Calculated properties

With r²SCAN0, we obtain for Rh2TiSn (I4/mmm) a volume of the conventional unit cell of 121.2 Å³, a number of formula units Z of 2 and a volume per atom of 15.15 Å³.
Calculations on vanadium trifluoride oxide (No. 14) with r²SCAN+rVV10 yield a volume of the conventional unit cell of 253.2 Å³ and a number of formula units Z of 4.
With GFN1-xTB (tight binding), we obtain for In8P7As (No. 160) a volume of the conventional unit cell (hexagonal axes) of 1286 Å³ and a number of formula units Z of 3.
With r2SCAN, we obtain for Pd6Si (No. 63) a volume of the conventional unit cell (28 atoms) of 413.3 Å³.
With r²SCAN+rVV10, we obtain for ditin trioxide (No. 148) a volume of the conventional unit cell (hexagonal axes) of 503.8 Å³ and a number of formula units Z of 6.
Calculations on ordered Ge0.25Si0.75 (No. 115) with SevenNet-0 (machine-learned potential) yield a volume of the conventional unit cell (8 atoms) of 169.2 Å³.
With PBEsol, we obtain for Ru3Te2 (No. 155) a volume of the conventional unit cell (hexagonal axes) of 286.7 Å³ and a number of atoms in the cell of 15.
With r2SCAN, we obtain for Nb5Ir (No. 65) a volume of the conventional unit cell (Z = 2) of 206.6 Å³.
Calculations on Hf3ZrCN3 (No. 38) with PET-OMAD-S (machine-learned potential) yield a volume of the conventional unit cell (Z = 2) of 187.0 Å³.
With PET-OMat-S (machine-learned potential), we obtain for CuPt-ordered Ga2PAs (R3m) a volume of the conventional unit cell (hexagonal axes) of 267.6 Å³ and a number of formula units Z of 3.
With r2SCAN, we obtain for Li3Co2Fe2O8 (C2/m) a volume of the conventional unit cell of 265.2 Å³ and a number of atoms in the cell of 30.
Calculations on Rb16K7MgRh8Cl48 (No. 8) with HSEsol yield a volume of the conventional unit cell of 5014 Å³ and a number of formula units Z of 2.